Simulation summary

| crystal | symmetry | functional | result |
|---|---|---|---|
| TiSi5N8 | I-4 | PBEsol | cell volume V (Z = 2) 282.3 Å³ |
| NbWS₄ | Cm | GFN1-xTB (tight binding) | cell volume V 195.6 Å³; number of atoms in the cell 12 |
| GaBNP | P3m1 | r2SCAN+rVV10 | cell volume V (4 atoms) 52.75 Å³ |
| NaCuS | F4̄3m | r²SCAN | cell volume V (Z = 4) 208.5 Å³ |